When the (110) surface of In2AsS (space group P4/mmm) is calculated with r2SCAN, the adsorption energy of intact H2O (r²SCAN) is -0.37 eV.